Computed values

DFT-HSE06 predicts that monoclinic Lu2 Mn1 O6 Ti1 (P2$_{1}$/c) has a unit-cell volume of 228.0 Å³, a number of atoms in the cell of 20 and a volume per atom of 11.40 Å³. PET-MAD-S 1.6+D3(BJ) (machine-learned potential) predicts that monoclinic B2 O9 S2 (C2) has a conventional cell volume (26 atoms) of 272.1 Å³ and a volume per atom of 10.47 Å³.